{"formula": "Bi2MnTe4", "sg": "#166", "xc": "revTPSS", "B_0 [GPa]": 25}
{"formula": "Sr2Pd6Bi", "sg": "#12", "xc": "r²SCAN", "B_0 [GPa]": 90}
{"formula": "NiCrTiS4", "sg": "#74", "xc": "r²SCAN", "B_0 [GPa]": 88}
{"formula": "SrYAgSe3", "sg": "#63", "xc": "PET-MAD-S 1.6+D3(BJ) (machine-learned potential)", "B_0 [GPa]": 49}
{"formula": "Ca3Co2O7", "sg": "Cmc21", "xc": "r²SCAN+U", "B_0 [GPa]": 150}
{"formula": "GeO2", "sg": "#119", "xc": "r²SCAN", "B_0 [GPa]": 28, "experimental value": "GeO2 (rutile, P42/mnm): bulk modulus = 265 GPa (single crystal, isothermal, K' assumed 4, diamond anvil cell XRD)"}
{"formula": "NaCuZrS3", "sg": "Cmcm", "xc": "r²SCAN", "B_0 [GPa]": 47}
{"formula": "Cu6InGe", "sg": "#25", "xc": "r²SCAN+rVV10", "B_0 [GPa]": 141}